Calculated properties

## NbTaK2O6 (P4/mmm)
RPA@r2SCAN results
formation energy: -2.78 eV/atom

## anhydrous beryllium sulfate (R-3)
r2SCAN+rVV10 results
formation energy: -1.98 eV/atom
expt.: BeSO4 (I-4): formation enthalpy -286 kcal/mol, or -2.067 eV/atom (298 K)

## Pr3Si2O7Cl3 (P2_1)
r²SCAN results
formation energy: -3.24 eV/atom

## ScAgCuSn (F-43m)
r2SCAN+rVV10 results
formation energy: -0.29 eV/atom

## NpPa6N12 (R-3)
r²SCAN results
formation energy: -1.92 eV/atom

## ordered In0.2Sc0.8N (R-3m)
r2SCAN+rVV10 results
remark: doubtful: it includes the strain energy of another functional's geometry
formation energy: -1.82 eV/atom

## Y5Ga2Bi2 (Cmce)
r2SCAN+rVV10 results
formation energy: -0.91 eV/atom

## NpTaO4 (C2/c)
r²SCAN results
formation energy: -3.36 eV/atom

## Ru5Nb2HfB2 (Cmmm)
r²SCAN results
formation energy: -0.62 eV/atom

## Ga3Al2N3Sb2 (R3m)
PET-OMAD-S (machine-learned potential) results
formation energy: -0.38 eV/atom

## RhLaSi2 (Pnma)
r²SCAN results
formation energy: -0.97 eV/atom

## Ba3P3O10Cl (Pca2_1)
r2SCAN+rVV10 results
formation energy: -3.00 eV/atom